Ba3 N2 O1 Zn1 in P4/mmm
functional: r2SCAN
volume of the unit cell (Z = 1): 157.1 Å³